DFT results

Ti$_2$GaN [R$\bar{3}$m, No. 166] by DFT-r2SCAN -> density of states within about 0.2 eV of the Fermi level 0.418 states/eV per atom, mean Fermi velocity 3.376 10⁵ m/s, shear modulus (Hill average) 105.2 GPa, Young's modulus (Hill average) 260.9 GPa, elastic constant C11 325.6 GPa, elastic constant C12 76.46 GPa
Mg$_2$MnPd$_3$ [P$\bar{3}$m1, No. 164], (10$\bar{1}$0) face, film 11.4 angstroms in thickness by DFT-PBEsol (remark: not the ground state) -> net magnetic moment 0.7 μB/atom
SbTe$_2$ [Cmce, No. 64] by r2SCAN+rVV10 -> field gradient Vzz (Sb) -7.69 ×10²¹ V/m², field gradient's asymmetry (Sb) 0.84, quadrupole coupling size (Sb) 101 MHz, highest NQR line (Sb) 27.4 MHz, field gradient Vzz (Te) -24.7 ×10²¹ V/m², field gradient's asymmetry (Te) 0.24
Ca2Mg5Si8O22F2 [C2/m], electrons by HSE06 + spin-orbit coupling -> Seebeck coefficient at 600 K (doping 1e+18 per cm³) -486 μV/K, Seebeck coefficient at 600 K (doping 1e+19 per cm³) -291 μV/K, Seebeck coefficient at 600 K (doping 1e+20 per cm³) -118 μV/K
La$_6$CoNiIn$_2$ [P$\bar{1}$, No. 2] by DFT-r2SCAN -> states at the Fermi level 0.79 per eV per atom
Na$_2$CaCeSe$_4$ [P2/m, No. 10] by r2SCAN+rVV10 -> elastic constant (C11) 78.4 GPa, elastic constant (C12) 23.1 GPa, elastic constant (C13) 24.1 GPa, elastic constant (C22) 82.0 GPa, elastic constant (C23) 23.5 GPa, elastic constant (C33) 53.4 GPa
HT-TbTiGe by DFT-r2SCAN -> states at the Fermi level per eV per atom of its element (Tb 5d) 0.44, states at the Fermi level per eV per atom of its element (Ti 3d) 0.69, states at the Fermi level per eV per atom of its element (Ge 4s) 0.004, states at the Fermi level per eV per atom of its element (Ge 4p) 0.091
CrNi$_2$Ag [P4/mmm, No. 123] by DFT-PBEsol -> lowest optical phonon at the zone centre (negative if imaginary) 105.6 cm⁻¹
Ag6SiO4(SeO4) [I41/amd], P on Si's site, in equilibrium with the phases into which the crystal would decompose by r2SCAN with HSE06 band edges (remark: further charges may be stable) -> formation energy with Fermi level in mid gap 0.21 eV
SrCuF$_4$ [I4/mcm, No. 140], (112) face, top layer F, then 2 F, F and Sr$_2$Cu$_2$, from the bulk band edges by DFT-HSE06 -> surface ionization energy 8.8 eV
InAuCu$_2$Sn$_8$ [I4/mmm, No. 139] by TM (remark: doubtful: it includes the strain energy of another functional's geometry) -> formation energy 0.0 eV/atom
BaO$_2$(001) deposited on SrMg$_2$N$_2$(0001), coincidence cell 3 by r2SCAN+rVV10 -> work of separation 0.886 J/m², shortest distance across 1.62 Å, interface dipole -0.169 eV
chalcopyrite GaAlAs$_2$, O atom occupying an As lattice site by r2SCAN with HSE06 band edges -> zero phonon line (electron capture at charge 0) 1.14 eV, relaxation energy (electron capture at charge 0) 0.81 eV, mean phonon energy (electron capture at charge 0) 18 meV, lower bound on the Huang Rhys factor (electron capture at charge 0) 44.2, classical barrier to nonradiative capture (electron capture at charge 0) 0.03 eV
CoZn$_4$ [I4/m, No. 87] by DFT-r2SCAN -> field gradient Vzz (Co) 3.89 ×10²¹ V/m², field gradient's asymmetry (Co) 0.00, quadrupole coupling size (Co) 39.5 MHz, highest NQR line (Co) 8.47 MHz, field gradient Vzz (Zn) -3.55 ×10²¹ V/m², field gradient's asymmetry (Zn) 0.87
C$_{28}$H$_{20}$CuN$_6$O$_8$S$_2$ [P$\bar{1}$, No. 2] by r2SCAN+rVV10 -> magnetisation 0.017 T
Ga$_7$P$_3$As$_2$Sb$_2$ [R3m, No. 160] by DFT-PBEsol -> lowest optical phonon at the zone centre (negative if imaginary) 31.71 cm⁻¹, mean lattice thermal conductivity at 300 K 14.74 W/(m K), lattice thermal conductivity across the c axis at 300 K 17.41 W/(m K), lattice thermal conductivity along the c axis at 300 K 9.405 W/(m K), mean lattice thermal conductivity at 300 K with a single isotope of each element 15.03 W/(m K)
BaBi3 [Pm-3m], (221) surface by r2SCAN+rVV10 -> surface energy 0.5 J/m2
ZrNbC$_2$ [P6$_3$/mmc, No. 194], compare: structure by BEEF-vdW against the same structure relaxed again -> energy in BEEF-vdW above the lower structure in its try's report 58 meV per atom
CaCd$_2$ [Imma, No. 74] by DFT-r2SCAN -> shear modulus 16.4 GPa, Young's modulus 43.5 GPa, Poisson ratio 0.33, density 5.62 g/cm³, hydrostatic bulk modulus 41.1 GPa, universal anisotropy index 0.85
AlP(001) with a Zr$_3$Ir overlayer by r2SCAN with HSE06 band edges (remark: this method failed its lab check) -> electron barrier 0.43 eV, hole barrier 1.83 eV
Ga$_4$AlN$_2$P$_3$ [R3m, No. 160], (11$\bar{2}$0) face, film 3.6 angstroms in thickness by optB88-vdW -> surface electron affinity 3.6 eV
indium(II) telluride (InTe) [I4/mcm, No. 140] by DFT-PBEsol -> shear modulus 17 GPa, Young's modulus 41 GPa
amorphous Te$_{0.39}$Ge$_{0.28}$Sb$_{0.27}$Se$_{0.06}$ by r2SCAN+rVV10 (remark: a learned potential made the glass; this method failed its lab check; its conductivities tend to be low) -> Allen-Feldman thermal conductivity at 300 K 0.165 W/(m K), thermal diffusivity at 300 K 0.130 mm²/s
YTa$_3$O$_9$ [P2$_1$/m, No. 11] by DFT-HSE06 -> calculated least direct gap 5.09 eV, calculated band gap with spin-orbit coupling 4.89 eV, calculated least direct gap with spin-orbit coupling 5.04 eV